HgZn<sub>3</sub>Se<sub>2</sub>Te<sub>2</sub> (Cm)
functional: DFT (PBEsol)
unit cell volume: 426.3 Å³
number of formula units Z: 2

NaB3O5 (Pnma)
functional: r²SCAN+rVV10
unit cell volume (72 atoms): 846.7 Å³

Mo<sub>3</sub>Ag<sub>4</sub>Cu (P2/m)
functional: EAM (force field)
remark: doubtful: it relaxed to a cell whose proportions differ from the given one's by over 8%
unit cell volume (Z = 1): 134.6 Å³

bcc copper
functional: PET-MAD-S 1.6 (machine-learned potential)
unit cell volume (2 atoms): 22.94 Å³
volume per atom: 11.47 Å³